First-principles data

formula & space group & functional & result \\
\hline
2H-WTe2 & P63/mmc & optB88-vdW & unit-cell volume (Z = 2) 163.7 Å³ \\
Be2AuGaSe4 & I-42m & PBEsol+D3(BJ) & conventional cell volume 317.4 Å³; number of formula units Z 2 \\